Calculated properties

Calculations on TiPt₆Zn₅ (space group No. 12) with r2SCAN yield an elastic constant (C44) of 77.6 GPa, an elastic constant (C55) of 70.8 GPa, an elastic constant (C66) of 59.8 GPa, an elastic constant (C15) of -10.0 GPa, an elastic constant (C25) of 23.0 GPa and an elastic constant (C35) of -22.2 GPa.